According to MACE-MPA-0 (machine-learned potential), TiSiCSn (space group Pmn2₁) (remark: doubtful: it relaxed to a cell whose proportions differ from the given one's by over 8%) has a unit-cell volume (8 atoms) of 122.7 Å³.

According to PET-OMat-S (machine-learned potential), HfGe4SiN8 (space group C2/m) has a unit-cell volume (Z = 2) of 295.4 Å³.

At the r2SCAN+U level, MnV₂O₇ (space group C2) shows a unit-cell volume (20 atoms) of 248.6 Å³.

At the HSE06+D3 level, bismuth selenide (space group Pnma) shows a unit-cell volume (20 atoms) of 531.0 Å³.

According to DFT (PBEsol), HfZr₂NbO₈ (space group P-4m2) has a unit-cell volume of 129.7 Å³, a number of formula units Z of 1 and a volume per atom of 10.81 Å³.

According to r2SCAN+rVV10, Cs₁₂TiPb₅Sn₃S₄ (space group P1) has a unit-cell volume of 1110 Å³ and a number of atoms in the cell of 25.

At the DFT (PBEsol) level, VMn (space group Pm-3m) shows a unit-cell volume (Z = 1) of 22.83 Å³.

At the r2SCAN meta-GGA level, Sr₂SiB₂O₇ (space group P-42₁m) shows a unit-cell volume (24 atoms) of 267.1 Å³.

According to HSE06 hybrid DFT, Ta₇Mo (space group P4/mmm) has a unit-cell volume (Z = 1) of 141.5 Å³ and a volume per atom of 17.69 Å³.

According to r2SCAN meta-GGA, Sr₃Fe₈Ge₂As₆ (space group Cmm2) has a unit-cell volume (38 atoms) of 788.1 Å³.

At the r2SCAN meta-GGA level, ThAl₂ (space group I4₁/amd) shows a unit-cell volume (12 atoms) of 283.2 Å³.

At the DFT (PBEsol) level, Ta₂FeCoPd₄ (space group Cmmm) shows a unit-cell volume of 225.6 Å³ and a number of atoms in the cell of 16.

At the r2SCAN meta-GGA level, ordered ZnGeP₀.₅As₁.₅ (space group C2) shows a unit-cell volume of 699.3 Å³ and a number of atoms in the cell of 32.

According to r2SCAN+rVV10, Sc₂CF₂ (space group P-3m1) has a unit-cell volume (Z = 1) of 60.75 Å³ and a volume per atom of 12.15 Å³.

At the DFT (PBEsol) level, Na₃Sc₂AlSb₃H₃ (space group R3) shows a unit-cell volume (hexagonal axes) of 786.5 Å³ and a number of atoms in the cell of 36.

According to B3PW91, ordered Cs₀.₇₅K₀.₂₅Au (space group Pm-3m) has a unit-cell volume of 398.7 Å³ and a number of atoms in the cell of 8.

At the MACE-MPA-0+D3(BJ) (machine-learned potential) level, Mg3Hf2TiIr3Ga3 (space group Imm2) shows a unit-cell volume (Z = 2) of 372.8 Å³.

According to DFT (PBEsol), Sr₂SSe (space group R3m) has a unit-cell volume (hexagonal axes) of 341.1 Å³ and a number of formula units Z of 3.

At the DFT (PBEsol) level, Ba₂HfSTe₂Se (space group Immm) shows a unit-cell volume (Z = 2) of 437.5 Å³.

At the r2SCAN meta-GGA level, Sc₂Ni₆Ga (space group C2/m) shows a unit-cell volume of 238.0 Å³ and a number of atoms in the cell of 18.

According to r2SCAN+rVV10, YCoSi (space group Pnma) has a unit-cell volume of 199.3 Å³ and a number of formula units Z of 4.

At the MACE-MPA-0 (machine-learned potential) level, Nb2P3 (space group P-6m2) shows a unit-cell volume (5 atoms) of 81.98 Å³.

At the DFT (PBEsol) level, CdSnSb2 (space group I-42d) shows a unit-cell volume of 547.8 Å³ and a number of atoms in the cell of 16.

At the r2SCAN meta-GGA level, NaMg2Hf2C (space group P-3m1) shows a unit-cell volume of 126.3 Å³ and a number of formula units Z of 1.